Simulation summary

* MnCoGe4 [I4/m], dilute Sb solute: r²SCAN heat of solution of Sb 0.56 eV, heat of solution of Sb at saturation 0.67 eV, change of volume by one atom of Sb 8.5 Å³